Task: estimate the DFT (r2SCAN) result for A15 Mo3Al (Pm-3n).
Answer: avg. on-site spring constant k of Mo 244 N/m and avg. on-site spring constant k of Al 176 N/m

Task: estimate the r²SCAN with HSE06 band edges result for monoclinic HgAg<sub>2</sub>GeS<sub>4</sub> (Pc, #7).
Answer: Fermi-level limit for hole doping measured upward from the top of the valence band 0.38 eV and n-type doping limit below the CBM 0.24 eV